First-principles data

Q: What does SevenNet-l3i5 (machine-learned potential) give for Mg2Cu2S3Se in P3m1?
A: The unit cell volume is 169.1 Å³ and the number of formula units Z is 1.